First-principles data

At the derived from ABINIT (r2SCAN) and from the RPA on the volume (on r2SCAN's orbitals) level, orthorhombic Li6RhIn [Amm2] shows a RPA contraction of 1.7 %.